## LiLaTh2N4 (Cmcm)
r2SCAN results
electron effective mass mn* (density of states): 0.83 m_0
effective conduction band density of states (300 K): 1.9e+19 per cm³
splitting between the lowest and second-lowest conduction bands: 0.28 eV
hole effective mass mh*: 0.95 m_0
mdh*: 1.9 m_0
valence-band effective DOS at 300 K: 6.6e+19 per cm³

## WMoO6 (Amm2), Ta(Mo), Δμ at the growth limit of lowest defect ΔHf
r2SCAN with HSE06 band edges results
midgap formation energy: 1.52 eV